Compound; Symmetry; System; Method; Strain averaged over the two transverse directions [%]
HfPtS3Te; #156; uniaxial [0001] strain of +4.5%; r2SCAN+rVV10; -0.278
InGa2Al2As5; I-4m2; +1.5% uniaxial strain along [110]; HSE06; -0.465
Mg3Ni2PdGa3; #174; uniaxial [11-20] strain of -1%; r2SCAN; 0.383
CaWO4; #88; uniaxial [001] strain of -1.5%; r2SCAN; 0.341